formula & symmetry & method & remark & result \\
\hline
SiGe$_3$ & #63 & GFN1-xTB (tight binding) & - & volume of the unit cell 379.9 Å³; number of formula units Z 4; volume per atom 23.74 Å³ \\
Ta$_2$Nb$_2$VN$_5$ & #187 & PBEsol & - & volume of the unit cell (Z = 1) 102.4 Å³ \\
Sr$_2$CaSbBr$_2$Cl & #123 & optB88-vdW & - & volume of the unit cell 244.5 Å³; number of atoms in the cell 7 \\
K2CaZnF6 & Fm-3m & BEEF-vdW & - & volume of the unit cell (Z = 4) 652.5 Å³ \\
Lu$_2$SnTe$_4$ & #15 & r2SCAN+rVV10 & - & volume of the unit cell (Z = 4) 931.6 Å³ \\
Y6C2PS3 & C2/m & r2SCAN & - & volume of the unit cell (Z = 2) 481.7 Å³ \\
Zn5Se4S & I-4 & r2SCAN+rVV10 & - & volume of the unit cell (20 atoms) 435.4 Å³ \\
VO & C2/m & r2SCAN+U & - & volume of the unit cell 201.0 Å³; number of formula units Z 10; volume per atom 10.05 Å³ \\
BiVP2Br2 & P-6m2 & PBE+D3(BJ) & - & volume of the unit cell 142.5 Å³; number of formula units Z 1 \\
LiAlTe2 & R-3m & PET-OMat-S (machine-learned potential) & - & volume of the unit cell (hexagonal axes, 12 atoms) 297.3 Å³ \\
Yb2Ni4AsP3 & Amm2 & HSE06 & - & volume of the unit cell (20 atoms) 288.8 Å³; volume per atom 14.44 Å³ \\
Mg13Cr3S16 & Im-3 & r2SCAN & - & volume of the unit cell 1108 Å³; number of formula units Z 2 \\
WVS2Te2 & P3m1, trigonal & LDA & - & volume of the unit cell (Z = 1) 119.6 Å³ \\
HfNi$_2$Si$_2$ & #139 & r2SCAN & - & volume of the unit cell 133.4 Å³; number of atoms in the cell 10; volume per atom 13.34 Å³ \\
ZrMo$_2$CN$_2$ & #107 & PET-MAD-S 1.6 (machine-learned potential) & - & volume of the unit cell 134.6 Å³; number of formula units Z 2 \\
Cr$_5$Pt & #65 & PBEsol & doubtful & volume of the unit cell 147.0 Å³; number of atoms in the cell 12; volume per atom 12.25 Å³ \\
Cd2MnI6 & P-31m & r2SCAN+rVV10 & - & volume of the unit cell 316.1 Å³; number of atoms in the cell 9 \\
NaBaAl$_4$O$_6$N & #216 & r2SCAN & - & volume of the unit cell 639.6 Å³; number of atoms in the cell 52 \\
Cu4SeO & P-43m & HSE06 & - & volume of the unit cell 107.0 Å³; number of atoms in the cell 6; volume per atom 17.84 Å³ \\
TiMoN & #156 & PET-OMat-S (machine-learned potential) & - & volume of the unit cell 36.89 Å³; number of formula units Z 1 \\
TiNb2V & F-43m & r2SCAN & - & volume of the unit cell 265.5 Å³; number of formula units Z 4 \\
Zn2SO & P4/mmm & revPBE & - & volume of the unit cell (Z = 1) 55.96 Å³ \\
RhIrZnGa & #216 & r2SCAN & - & volume of the unit cell (Z = 4) 215.7 Å³ \\
HfNi$_5$Al$_4$ & #123 & vdW-DF3-opt2 & - & volume of the unit cell 125.8 Å³; number of atoms in the cell 10; volume per atom 12.58 Å³ \\
Cd$_3$Mg$_3$SSe$_5$ & #156 & WC & - & volume of the unit cell 319.2 Å³; number of atoms in the cell 12 \\
TlNi$_2$Se$_2$ & #139 & r2SCAN & - & volume of the unit cell 202.2 Å³; number of atoms in the cell 10 \\
NaNbO3 & R3c & PBEsol & - & volume of the unit cell (hexagonal axes, 30 atoms) 357.6 Å³; volume per atom 11.92 Å³ \\
TaNbN$_2$ & #6 & PBE & - & volume of the unit cell 138.5 Å³; number of formula units Z 3 \\
Mn$_3$Nb$_6$O$_{11}$ & #164 & r2SCAN & - & volume of the unit cell (Z = 1) 243.4 Å³ \\
HfOF2 & P3121 & r2SCAN & - & volume of the unit cell (Z = 3) 200.0 Å³ \\
Hf$_2$Ru$_5$AlB$_2$ & #127 & r2SCAN & - & volume of the unit cell (20 atoms) 263.4 Å³; volume per atom 13.17 Å³ \\
WC-type NbN & P-6m2 & LAK & - & volume of the unit cell (Z = 1) 22.82 Å³ \\